Simulation summary

F9Hg2K3Na (P-3m1); r2SCAN; calculated full band gap of the gapped spin channel: 3.06 eV
Cu2V7S12 (P-1); r2SCAN; calculated full band gap of the gapped spin channel: 0.56 eV
BaO6PtRu (P312); r2SCAN; calculated full band gap of the gapped spin channel: 0.85 eV
Cu3F12Li4Na (Im-3); r2SCAN; calculated full band gap of the gapped spin channel: 2.25 eV
Mn2S6TiTl2 (C2/m); r2SCAN; calculated full band gap of the gapped spin channel: 0.93 eV
Eu2Mo3O10(SeO3)2·H2O (P21/m); r2SCAN; calculated full band gap of the gapped spin channel: 2.08 eV